Crystal & Space group & System & Method & Theoretical Eg^dir [eV] \\
\hline
kesterite Cu₂ZnSnS₄ & - & at a pressure of 16 GPa & DFT (LDA) & 0.581 \\
Cs₂H₂FCl₃ & Fmm2, no. 42 & +1.2% [100] uniaxial strain & hybrid DFT (HSE06) & 6.105 \\